## Pb (111)/RbLuO2 (0001)
r2SCAN+rVV10 with HSE06 band edges results
remark: this method failed a lab check: a barrier's change between two metals on one substrate
Schottky barrier height for electrons: 4.42 eV
Schottky barrier height for holes: 0.75 eV

## BaMg(CO3)2 (R-3), O vacancy
r2SCAN with HSE06 band edges results
0–0 transition energy for electron capture starting from charge state +1: 3.73 eV
d_FC (electron capture, initial charge state +1): 2.05 eV
average phonon energy for electron capture in charge state +1: 102 meV
configuration-coordinate crossing-point barrier for electron capture by the +1 charge state: 0.35 eV
luminescence peak if a centre of charge +1 captures an electron radiatively: 1.68 eV
FWHM at 300 K of the luminescence from electron capture by a centre of charge +1: 1.10 eV

## Ga3Sc2La (P4/mmm, no. 123)
DFT (r2SCAN) results
hyperbolic window width: 0.09 eV
mean interband ε″ (800–2500 nm): 42

## NbRuSb (110) deposited on SrS (100), fit 2
r2SCAN+rVV10 results
W_sep: 0.970 J m-2
shortest interfacial contact distance: 2.58 Å
interface dipole: 1.52 eV

## Ir2NiV (P4/mmm, no. 123)
DFT (r2SCAN) results
density of electronic states at ε_F: 0.87 per eV per atom

## tetragonal Na3SbS4 (P-421c, no. 114)
DFT (r2SCAN) results
5s orbital population per Sb atom (occupied states): 1.3
antimony 5s band centre (filled states only, valence band top at zero): -10.41 eV
5p orbital population per Sb atom (occupied states): 2.5
3p orbital population per S atom (occupied states): 4.9
sulfur 3p band centre (filled states only, valence band top at zero): -1.62 eV

## Sr2ZnBiSb (Cmc21)
r2SCAN+rVV10 results
5s orbital population per Sb atom (occupied states): 1.8
antimony 5s band centre (filled states only, valence band top at zero): -9.13 eV
5p orbital population per Sb atom (occupied states): 4.8
antimony 5p band centre (filled states only, valence band top at zero): -1.98 eV

## CrGaS3 (C2/c, no. 15)
DFT (r2SCAN) results
elastic modulus c11: 136 GPa
elastic modulus c12: 52.1 GPa
elastic modulus c13: 50.4 GPa
elastic modulus c22: 153 GPa
elastic modulus c23: 56.1 GPa
elastic modulus c33: 156 GPa

## Ni4CaSi2 (I4/mcm, no. 140)
DFT (r2SCAN) results
imaginary part of the dielectric constant due to interband transitions at 3 eV: 9.0
imaginary part of the dielectric constant due to interband transitions at 5 eV: 7.9

## ScMnPt6 (P4/mmm)
DFT (r2SCAN) results
reflectance at 450 nm: 62 %
reflectance at 550 nm: 58 %
reflectance at 633 nm: 55 %
reflectance at 650 nm: 54 %

## CuPr3Si2(102) surface (Pnma, no. 62)
DFT (r2SCAN) results
WF: 2.80 eV

## AgTl2SbCl6 (P21/c, no. 14)
r2SCAN+rVV10 results
Sb quadrupolar coupling magnitude: 5.37 MHz
highest pure quadrupole resonance frequency of antimony: 1.57 MHz

## Zn2S2O7 (P-1, no. 2), at a temperature of 300 K
DFT (r2SCAN) results
lattice thermal conductivity along the a axis within a single 100 nm grain: 1.1 W/m-K
κ_L along b in a single 100 nm grain: 1.4 W/m-K
lattice thermal conductivity along the c axis within a single 100 nm grain: 1.7 W/m-K

## Ag2ZnSnS4 (001) deposited on Ca3Ti2O7 (100)
r2SCAN+rVV10 results
W_sep: 0.84 J m-2
shortest interfacial contact distance: 2.15 Å
interface dipole: 1.37 eV

## cuprite Cu2O, magnesium–chlorine defect pair (Mg(Cu)–Cl(O))
hybrid DFT (HSE06) results
remark: Cl_O–Mg_Cu can rearrange into a lower defect
double donor level (2+/+) above E_v: 0.70 eV
double donor level (2+/+) below E_c: 1.33 eV

## NbSmNaKO5 (P4/nmm, no. 129)
DFT (r2SCAN) results
K root mean square displacement (1D RMSD) at 298 K: 0.163 Å
Na root mean square displacement (1D RMSD) at 298 K: 0.092 Å
Sm root mean square displacement (1D RMSD) at 298 K: 0.075 Å
Nb root mean square displacement (1D RMSD) at 298 K: 0.069 Å
O root mean square displacement (1D RMSD) at 298 K: 0.099 Å

## HfO2–Al2O3–La2O3–ZrO2 glass (54.5 mol% HfO2, 16.2 mol% Al2O3, 13.6 mol% La2O3, 15.6 mol% ZrO2)
r2SCAN+rVV10 results
remark: a learned potential made the glass
harmonic specific heat at 500 K: 0.408 kJ/(kg K)
harmonic specific heat at 600 K: 0.422 kJ/(kg K)

## Na2O2 (P-62m, no. 189), at a temperature of 300 K
DFT (r2SCAN) results
lattice component of thermal conductivity (κ_l): 4.8 W/m-K
lattice thermal conductivity κ_pure of isotopically pure material: 4.8 W/m-K
κ_L at 100 nm grain size: 3.9 W/m-K
phonon thermal diffusivity D_ph: 1.7 mm²/s
volumetric specific heat at constant volume: 2.87 MJ/(m³ K)
heat-capacity-weighted phonon–phonon linewidth in per cent of frequency: 2.9

## ZnNaCsTe2 (C2/c, no. 15)
r2SCAN+rVV10 results
average Bader volume of Cs: 43.5 Å³
average Bader volume of Na: 10.5 Å³
average Bader volume of Zn: 17.4 Å³
average Bader volume of Te: 54.0 Å³

## AlOs2Tb2 (Immm, no. 71)
r2SCAN, for the best-conducting or the mean polarisation results
remark: above a zero of ε1 at 2.60 eV that is too damped to count
lowest plasmon energy (best-conducting or mean polarization): 15.22 eV

## PdBi3O7(111) surface (C2221, no. 20), terminated by O over Bi
DFT (r2SCAN) results
WF: 4.96 eV

## amorphous As23Si7Se70
r2SCAN with HSE06's shift results
remark: a learned potential made the glass
n at 1550 nm: 2.645

## Ti6Pb2O (P-3m1)
DFT (r2SCAN) results
electric field gradient V_zz at Ti: -3.60 ×10²¹ V/m²
η_Q(Ti): 0.71
Ti quadrupolar coupling magnitude: 21.5 MHz
highest pure quadrupole resonance frequency of titanium: 4.36 MHz
electric field gradient V_zz at Pb: -2.24 ×10²¹ V/m²
η_Q(Pb): 0.10

## ordered AgGaTe0.5S1.5 (C2, no. 5)
AMSET without the carriers' screening of phonons (r2SCAN's bands fitted to HSE06's, with spin-orbit coupling) results
AMSET hole drift mobility at T = 600 K: 5 cm²/(V s)
AMSET-calculated p-type power factor maximized over carrier concentration at 600 K: 4.8 μW/(cm K²)
AMSET thermopower at 600 K for 10¹⁹ cm⁻³ hole doping: 452 uV/K
peak p-type ZT at 600 K with an assumed lattice thermal conductivity: 0.24
AMSET-calculated p-type mobility at 600 K along the axis with the second-highest mobility: 4 cm²/(V s)
inverse hole lifetime due to polar phonons in the impurity-free crystal at 600 K: 203.1 per ps

## Al2ZrGe2 (Cmcm, no. 63)
DFT (r2SCAN) results
ρλ along the worst axis: 27.5 ×10⁻¹⁶ Ω m²

## AgZn2Al (Pmmm)
DFT (r2SCAN) results
average partial charge on silver by Bader partitioning: -0.56 e
average partial charge on zinc by Bader partitioning: -0.15 e
average partial charge on aluminum by Bader partitioning: 0.85 e

## AlZnAsS (R3m, no. 160), +3% (10-10) biaxial strain
DFT (LDA) results
remark: doubtful
orientationally averaged electronic relative permittivity ε_r,∞: 8.044
long-wavelength index of refraction (isotropic average): 2.836

## Zn3PbSe2Te2 (Cm, no. 8)
DFT (r2SCAN) results
volume per atom: 28.5 Å^3/atom

## beta-TaON, nitrogen self-interstitial (N(i))
r2SCAN with HSE06 band edges results
remark: further charges may be stable
FWHM at 300 K of the luminescence from electron capture by a centre of charge 0: 0.59 eV

## SnNbHf (I4/mmm, no. 139)
DFT (r2SCAN) results
nearest-neighbour Nb–Nb distance: 2.86 Å
shortest Hf–Sn distance: 2.90 Å

## CoLa3Ge2 (Pnma, no. 62)
DFT (r2SCAN) results
average partial charge on lanthanum by Bader partitioning: 1.28 e
average partial charge on cobalt by Bader partitioning: -0.67 e
average partial charge on germanium by Bader partitioning: -1.59 e

## NaKRbAs (P63mc, no. 186)
PET-OMAD-S (machine-learned potential) results
elastic stiffness c44: 9.00 GPa
ν (Hill average): 0.228
longitudinal sound velocity v_l (polycrystalline): 3.225 km/s
transverse sound velocity v_t of the polycrystalline aggregate: 1.915 km/s
elastic-constant Debye temperature T_D: 195.7 K